Calculated properties

Q: What does r2SCAN+rVV10 give for the (10-10) surface of Cs3Nb2Cl9 in P63/mmc (ending in half a plane of CsCl over 2 Cl, CsNb, Cl, 2 Cl, Cl, CsNb, 2 Cl and CsCl)?
A: The surface energy γ is 0.18 J/m^2.